[r²SCAN] VNbRu₂N₄ (space group Cm, #8): volume of the conventional unit cell (Z = 2) = 158.4 Å³
[PBEsol] SnGaMg₂ (space group I4/mmm, #139): cell volume (8 atoms) = 167.7 Å³